Simulation summary

Fe2KF6 in P4/nmm, no. 129
functional: r²SCAN+U
unit cell volume: 257.8 Å³
number of formula units Z: 2

W2S3Se in P3m1
functional: GFN1-xTB (tight binding)
remark: doubtful: it relaxed to a cell whose proportions differ from the given one's by over 8%
unit cell volume: 104.6 Å³
number of formula units Z: 1

Zn4Rh8CdMgGe2 in I4/mmm, no. 139
functional: HSE12s
unit cell volume: 440.3 Å³
number of formula units Z: 2

Ta7NbAu4 in I4mm
functional: r²SCAN
unit cell volume: 424.6 Å³
number of formula units Z: 2
volume per atom: 17.69 Å³

CoLuC2 in Amm2, no. 38
functional: r²SCAN+D4
unit cell volume (Z = 2): 89.52 Å³

PtSi in P4/nmm, no. 129
functional: HSE06
unit cell volume: 57.26 Å³
number of atoms in the cell: 4
volume per atom: 14.32 Å³

RhTiSi2 in Pnma, no. 62
functional: r²SCAN
unit cell volume: 224.5 Å³
number of atoms in the cell: 16

Pd2RuMn in Pmmm, no. 47
functional: PET-OMat-S (machine-learned potential)
remark: not the ground state
unit cell volume: 58.60 Å³
number of formula units Z: 1

ZnMgGeSiN4 in P1, no. 1
functional: PET-OMat-S (machine-learned potential)
unit cell volume: 180.6 Å³
number of formula units Z: 2
volume per atom: 11.29 Å³

Sc2Zr3Co2 in C2/m
functional: PBEsol
unit cell volume: 264.1 Å³
number of formula units Z: 2
volume per atom: 18.87 Å³

In2NAs in Pmc21, no. 26
functional: PBEsol
unit cell volume (Z = 2): 168.1 Å³

B2 MgY in Pm-3m
functional: PBEsol
unit cell volume: 53.06 Å³
number of formula units Z: 1

HfTiTa6Si4 in Amm2
functional: PBEsol
unit cell volume: 383.0 Å³
number of formula units Z: 2

Cu3CdS4 in P4mm, no. 99
functional: rev-vdW-DF2
unit cell volume (8 atoms): 152.9 Å³

ScI3Cl6 in R-3
functional: r²SCAN+rVV10
unit cell volume (hexagonal axes, 30 atoms): 942.3 Å³

hexagonal close-packed Ta
functional: SevenNet-0 (machine-learned potential)
unit cell volume: 37.59 Å³
number of atoms in the cell: 2

Zn2AgRu in Fm-3m, no. 225
functional: WC
unit cell volume: 223.3 Å³
number of formula units Z: 4

Ga3Ni4Mg in R-3m, no. 166
functional: SevenNet-l3i5 (machine-learned potential)
unit cell volume (hexagonal axes): 304.4 Å³
number of atoms in the cell: 24

SrCaRh2Sn2 in Imma
functional: HSE06
unit cell volume (24 atoms): 588.6 Å³

NbCsBr3 in P63/mmc, no. 194
functional: PBE
unit cell volume (Z = 2): 336.7 Å³

Mg12Nd in I4/mmm, no. 139
functional: r²SCAN
unit cell volume: 620.6 Å³
number of formula units Z: 2

PdSrSi3 in I4mm, no. 107
functional: r²SCAN
unit cell volume (10 atoms): 186.0 Å³

VNbO4 in C2/m, no. 12
functional: r²SCAN+U
unit cell volume (24 atoms): 307.2 Å³

BaMnB2O6 in R-3, no. 148
functional: r²SCAN+U
unit cell volume (hexagonal axes): 353.7 Å³
number of formula units Z: 3
volume per atom: 11.79 Å³

ZnFe3N in R-3m, no. 166
functional: r²SCAN
unit cell volume (hexagonal axes): 166.8 Å³
number of atoms in the cell: 15
volume per atom: 11.12 Å³

Cr3Cs2S4 in Cm, no. 8
functional: r²SCAN+rVV10
unit cell volume: 475.6 Å³
number of atoms in the cell: 18

BaAgZn2Ga in Imm2
functional: r²SCAN
unit cell volume (Z = 2): 226.0 Å³

AlCd2AgSe4 in I-42m, no. 121
functional: r²SCAN
unit cell volume: 427.1 Å³
number of formula units Z: 2

SnPb5O8 in P2/m, no. 10
functional: r²SCAN+rVV10
unit cell volume: 494.2 Å³
number of formula units Z: 2

Hf2TiN3 in I4/mmm
functional: PET-OMat-S (machine-learned potential)
unit cell volume: 133.5 Å³
number of atoms in the cell: 12
volume per atom: 11.13 Å³

Ga4Ti3Zr2 in P21/c, no. 14
functional: r²SCAN
unit cell volume: 317.2 Å³
number of formula units Z: 2

VZrF6 in I4/mmm, no. 139
functional: PET-OMat-S (machine-learned potential)
unit cell volume (Z = 2): 283.3 Å³